Computed values

- CaIrIn (Pnma): r2SCAN meta-GGA energy above the convex hull 39 meV/atom, cohesive energy E_c 4.40 eV atom⁻¹, DOS(E_F) 0.45 per eV per atom, band value of the electronic specific heat coefficient 3.21 mJ/(mol K²), mass density 8.81 g/cc, spin-orbit-corrected formation energy per atom -0.505 eV atom⁻¹
- ScCuAg (I4mm): r2SCAN meta-GGA energy above the convex hull 30 meV/atom, cohesive energy E_c 3.84 eV atom⁻¹, DOS(E_F) 0.37 per eV per atom, band value of the electronic specific heat coefficient 2.61 mJ/(mol K²), mass density 7.16 g/cc
- CuPu2Si2 (No. 12): r2SCAN meta-GGA energy above the convex hull 8 meV/atom, cohesive energy E_c 4.51 eV atom⁻¹, DOS(E_F) 0.69 per eV per atom, band value of the electronic specific heat coefficient 8.10 mJ/(mol K²), mass density 10.3 g/cc, spin-orbit-corrected formation energy per atom -0.567 eV atom⁻¹
- Fe3HfGe2 (No. 194): r2SCAN meta-GGA energy above the convex hull 72 meV/atom, cohesive energy E_c 4.93 eV atom⁻¹, DOS(E_F) 0.56 per eV per atom, band value of the electronic specific heat coefficient 7.92 mJ/(mol K²), mass density 9.49 g/cc, spin-orbit-corrected formation energy per atom -0.240 eV atom⁻¹